First-principles data

At the r2SCAN+rVV10 level, CuSe in P-3m1 shows an E_f of -0.15 eV/atom. When CuSe (α, P63/mmc) is measured, the formation enthalpy is -39.5 kJ/mol (298.15 K, direct synthesis calorimetry).